Task: estimate the r2SCAN result for La2Pd2Al (C2/c).
Answer: width of the hyperbolic region 0.00 eV and interband ε_2 averaged over 800–2500 nm 45

Q: What does r²SCAN+rVV10 give for melt-quenched amorphous Al0.69La0.31O1.5 (remark: a learned potential made the glass)?
A: The material density is 4.315 g/cm³, the Young's modulus (Y) is 107.966 GPa, the ⟨CN_cation⟩ is 5.171, the average nearest-neighbor bond length is 2.095 Å and the energy of formation is -3.405 eV per atom.

Q: What does r²SCAN+rVV10 give for RbK2Ag3Bi2 (R-3m)?
A: The bulk modulus B_0 is 22 GPa.

Q: What does r2SCAN give for a dilute Ge solute in Cu2MnAl Heusler alloy (Fm-3m) (remark: it replaces Al; with a chemical potential of -0.54 eV for the replaced atom)?
A: The ΔH_sol (elemental solute reference) is 0.32 eV.

Q: What does HSE06 give for Rb2Ac2PaS6 (C2/m)?
A: The theoretical smallest direct gap is 2.23 eV.

Task: estimate the HSE06 result for Sc6AlN7 (Immm) (-1.6% biaxial strain in the (001) plane) (remark: without LO-TO splitting).
Answer: maximum zone-center phonon frequency (no LO-TO splitting) 748 cm⁻¹

Task: estimate the r2SCAN result for Sc2TiSnN (P4/mmm).
Answer: Sc-3d N(E_F) per eV per Sc atom 0.50, Ti-3d N(E_F) per eV per Ti atom 0.85, Sn-5s N(E_F) per eV per Sn atom 0.009, Sn-5p N(E_F) per eV per Sn atom 0.098 and N-2p N(E_F) per eV per N atom 0.061

Q: What does r2SCAN give for La8MgAg2 (C2/m) (remark: metallic, and in good metals electrons carry most of the heat)?
A: The bulk/shear modulus ratio is 2.23, the longitudinal speed of sound is 2.96 km/s, the transverse sound velocity is 1.57 km/s, the average elastic wave velocity v_m is 1.75 km/s, the Debye temperature T_D is 163 K and the theoretical minimum κ_L is 0.33 W/mK.

Q: What does r²SCAN+rVV10 give for SrVAsO6 (P312)?
A: The V/N is 12.5 A^3/atom.

Q: What does r²SCAN with HSE06 band edges give for interstitial H in Ca2P2S6 (P21/c) (in the growth that favours it most) (remark: further charges may be stable)?
A: The E_form (E_F at midgap) is 1.75 eV.

Task: estimate the r2SCAN result for LaCuSeS (P2_1/c).
Answer: heat of formation -1.64 eV per atom

Task: estimate the HSE06 result for LiAsN2 (I-42d).
Answer: V/N 10.8 A^3/atom

Task: estimate the PBEsol result for GaBiO (R-3m).
Answer: heat of formation -0.81 eV per atom

Q: What does r²SCAN+rVV10 give for a Zn3BeTe4(001) slab (I-42m) (terminated by half a layer of Zn over 2 Te)?
A: The surface formation energy is 0.65 J m-2.

Q: What does r²SCAN+rVV10 and r²SCAN give for Ag2CdGeTe4 (I-4)?
A: The C11 is 57.8 GPa, the C12 is 39.5 GPa, the C13 is 41.2 GPa, the C33 is 55.8 GPa, the C44 is 18.8 GPa and the C66 is 19.0 GPa.

Task: estimate the r²SCAN+rVV10 result for melt-quenched amorphous zirconium aluminum hafnium oxynitride (Al/(Zr+Al+Hf) = 0.3, Hf/(Zr+Al+Hf) = 0.28, N/(N+O) = 0.1) (remark: a learned potential made the glass).
Answer: material density 6.28 g/cm³

Task: estimate the r²SCAN+rVV10 result for melt-quenched amorphous Hf0.51Ti0.27Si0.22O2 (remark: a learned potential made the glass).
Answer: harmonic specific heat at 100 K 0.146 J/g·K, harmonic specific heat at 150 K 0.225 J/g·K, harmonic specific heat at 200 K 0.287 J/g·K, harmonic specific heat at 250 K 0.336 J/g·K, harmonic specific heat at 300 K 0.373 J/g·K and harmonic specific heat at 400 K 0.423 J/g·K

Q: What does r2SCAN give for LaOsSi3 (I4mm)?
A: The plasma frequency is 4.1 eV, the rms Fermi velocity √⟨v_F²⟩ is 0.54 ×10⁶ m/s, the logarithmic average phonon frequency ω_log is 20 meV, the ħω̄_2 is 25 meV, the λ⟨ω²⟩ is 330 meV² and the phonon energy at which the cumulative electron-phonon coupling λ(ω) reaches half its total is 19 meV.

Q: What does r2SCAN give for Sc2InSb (I-4m2)?
A: The abs. cross section per particle volume (small sphere in water, 400–700 nm) is 12 μm²/μm³ and the abs. cross section per particle volume (small sphere in water, 700–1350 nm) is 5.0 μm²/μm³.

Task: estimate the r2SCAN result for a-Fe0.69Ni0.21Zr0.1 (remark: a learned potential made the glass; this method failed its lab check).
Answer: κ_ph at 300 K 0.86 W/mK

Task: estimate the r²SCAN+rVV10 result for Mn2CrTe6 (P-31m).
Answer: log-log slope of magnetic moment versus volume 0.43 and bulk modulus 32.2 GPa

Q: What does r²SCAN+rVV10 give for a film of Fm-3m Rh(111) on P6_3/mmc TiSe(10-10)?
A: The work of separation is 3.02 J m-2, the shortest interfacial contact distance is 2.26 Å and the contact potential difference (CPD) is 1.30 eV.

Task: estimate the r2SCAN result for YAg3Pd4O12 (Im-3).
Answer: average net Bader charge per Ag atom 1.09 e, average net Bader charge per Y atom 2.30 e, average net Bader charge per Pd atom 1.38 e and average net Bader charge per O atom -0.92 e

Task: estimate the r2SCAN result for Ra3Cu2H8 (R-3m).
Answer: Cu 3d electron count per atom (filled states) 9.8, normalized first moment of the occupied Cu 3d projected density of states about the VBM -1.80 eV, H 1s electron count per atom (filled states) 1.6 and normalized first moment of the occupied H 1s projected density of states about the VBM -3.12 eV